First-principles data

Within PET-OMat-S (machine-learned potential), trigonal SrAg<sub>2</sub>S<sub>2</sub> (strontium silver sulfide) (space group #164) is found to have a formation enthalpy of -0.90 eV atom⁻¹.
Rh4Ge3Si (space group Pm) was studied in r2SCAN, where its formation enthalpy equals -0.62 eV atom⁻¹.
tetragonal Sc<sub>4</sub>LiZnGa<sub>2</sub> intermetallic (space group #123) was studied in r2SCAN, where its formation enthalpy equals -0.50 eV atom⁻¹.
VRu2Ga (space group Fm-3m) was studied in LDA, where its formation enthalpy equals -0.45 eV atom⁻¹.
Within r2SCAN+D3(BJ), NbPt3S8 (space group P-3m1) is found to have a formation enthalpy of -0.68 eV atom⁻¹.
Within r2SCAN, orthorhombic Hf<sub>3</sub>GeP<sub>2</sub> (space group #71) is found to have a formation enthalpy of -1.15 eV atom⁻¹.
tetragonal AlZnCo<sub>2</sub>Rh<sub>2</sub>Ti<sub>2</sub> (space group #115) was studied in MS0 (remark: doubtful: it includes the strain energy of another functional's geometry), where its formation enthalpy equals -0.76 eV atom⁻¹.
BaVO3 (space group I4/mcm) was studied in r2SCAN+U, where its formation enthalpy equals -2.88 eV atom⁻¹.
tetragonal MgZn<sub>4</sub>S<sub>5</sub> (magnesium zinc sulfide) (space group #82) was studied in PET-OMAD-S (machine-learned potential), where its formation enthalpy equals -0.94 eV atom⁻¹.
Within r2SCAN+rVV10, orthorhombic Tl<sub>4</sub>BaSe<sub>7</sub> (thallium barium selenide) (space group #31) is found to have a formation enthalpy of -0.59 eV atom⁻¹.
hexagonal DyZnGa intermetallic (space group #194) was studied in r2SCAN, where its formation enthalpy equals -0.64 eV atom⁻¹.
Zr8O15 (space group P1) was studied in r2SCAN, where its formation enthalpy equals -3.62 eV atom⁻¹.
monoclinic Cd<sub>2</sub>Na<sub>2</sub>RbCsO<sub>4</sub> (space group #8) was studied in r2SCAN, where its formation enthalpy equals -1.29 eV atom⁻¹.
Within r2SCAN, orthorhombic CdMgSeS (space group #25) is found to have a formation enthalpy of -1.11 eV atom⁻¹.
tetragonal Nb<sub>3</sub>P<sub>2</sub> (niobium phosphide) (space group #127) was studied in AM05 (remark: doubtful: it includes the strain energy of another functional's geometry), where its formation enthalpy equals -0.88 eV atom⁻¹.
BaAgBiS3 (space group P21/m) was studied in MS2 (remark: doubtful: it includes the strain energy of another functional's geometry), where its formation enthalpy equals -0.95 eV atom⁻¹.